## tetragonal SrPdAuAl₂ (space group No. 129)
r²SCAN results
elastic shear modulus: 28.6 GPa
E: 77.0 GPa
Poisson's ratio (μ): 0.35
calculated density: 7.17 g/cm³
bulk modulus −V(∂P/∂V): 83.7 GPa
universal elastic anisotropy (A_U): 0.51